Simulation summary

r²SCAN+U predicts that BaMn(PO4)F2 (space group P2_1/c) (300 K) has a frequency below which heat is carried (50%) of 58 cm-1 and a frequency below which heat is carried (90%) of 315 cm-1. r2SCAN predicts that AgCuPS4 (space group I-4) (300 K) has a frequency below which heat is carried (50%) of 27 cm-1 and a frequency below which heat is carried (90%) of 78 cm-1. r2SCAN gives zinc metaborate (space group C2/c) (600 K) a frequency below which heat is carried (50%) of 204 cm-1 and a frequency below which heat is carried (90%) of 681 cm-1. r2SCAN gives Pt2Sc2O7 (space group Fd-3m) (600 K) a frequency below which heat is carried (50%) of 56 cm-1 and a frequency below which heat is carried (90%) of 130 cm-1.